Calculated properties

At the GGA-PBEsol level, YPt3Ge [P4mm, #99] shows a unit cell volume (5 atoms) of 91.51 Å³.
At the r²SCAN level, ScGa2AlN4 [Cmmm] shows a unit cell volume of 154.3 Å³ and a number of formula units Z of 2.
At the r2SCAN+rVV10 level, ScSbF6 [P21, #4] shows a unit-cell volume of 475.5 Å³ and a number of atoms in the cell of 32.
According to GGA-PBE, Cs2ZrO3 (cesium zirconate) [Cmcm, #63] has a cell volume (24 atoms) of 537.4 Å³ and a volume per atom of 22.39 Å³.
At the r²SCAN level, Zr4BN [R-3m, #166] shows a conventional cell volume (hexagonal axes) of 314.5 Å³ and a number of formula units Z of 3.
At the PET-OMat-S (machine-learned potential) level, Hf2Al3 [Fdd2, #43] shows a unit-cell volume of 729.2 Å³, a number of atoms in the cell of 40 and a volume per atom of 18.23 Å³.
According to GGA-PBEsol, BaAgAl3 [I4mm, #107] has a unit cell volume of 227.5 Å³ and a number of formula units Z of 2.
At the r²SCAN level, sphalerite zinc selenide shows a cell volume V of 181.8 Å³ and a number of atoms in the cell of 8.
According to r²SCAN, LiTaO2 [P63/mmc, #194] has a unit cell volume of 75.84 Å³ and a number of atoms in the cell of 8.
According to GGA-PBEsol, BiAlO3 [R3m, #160] has a unit cell volume (hexagonal axes, Z = 3) of 166.5 Å³.
At the r²SCAN level, PdGa24B7N32 [P1, #1] shows a volume of the conventional unit cell (64 atoms) of 658.6 Å³.
At the DFT-LDA level, Na2GeBr3Cl [Amm2, #38] shows a unit cell volume of 359.3 Å³, a number of atoms in the cell of 14 and a volume per atom of 25.66 Å³.
According to GGA-PBEsol, Na [Im-3m] has a volume of the unit cell of 72.65 Å³ and a number of atoms in the cell of 2.
At the r2SCAN+U level, MgFeMo2O8 [P1, #1] shows a unit cell volume (Z = 1) of 151.3 Å³.
According to MACE-MPA-0 (machine-learned potential), Ge2BiTaO6 [Amm2, #38] has a unit cell volume (20 atoms) of 320.8 Å³ and a volume per atom of 16.04 Å³.
At the r2SCAN+rVV10 level, Zr2S [Pnma, #62] shows a volume of the unit cell of 663.8 Å³ and a number of formula units Z of 12.
According to DFT-LDA, Cu2CdO4 [I41/amd, #141] has a unit cell volume of 324.6 Å³ and a number of formula units Z of 4.
At the r2SCAN+U+rVV10 level, Mg3CoBr8 [R-3m, #166] shows a cell volume (hexagonal axes, Z = 3) of 940.3 Å³.
At the GGA-PBEsol level, AlGaMgO4 [R3m, #160] shows a unit cell volume (hexagonal axes, Z = 3) of 217.0 Å³.
At the r2SCAN+U level, K5Co2F12 [P-1, #2] shows a volume of the unit cell (19 atoms) of 293.4 Å³.
At the GGA-PBEsol level, Mn3BiO8 [R-3m] shows a unit cell volume (hexagonal axes) of 459.8 Å³, a number of atoms in the cell of 36 and a volume per atom of 12.77 Å³.
At the PET-OMAD-S (machine-learned potential) level, Pt9Ag5Au [Cm, #8] shows a unit cell volume (Z = 2) of 465.8 Å³.
According to r²SCAN, MgZrN2 [R-3m, #166] has a cell volume (hexagonal axes) of 137.6 Å³ and a number of atoms in the cell of 12.
According to MACE-MPA-0 (machine-learned potential), NiCuAl2 [P4/mmm, #123] has a unit-cell volume (4 atoms) of 49.95 Å³.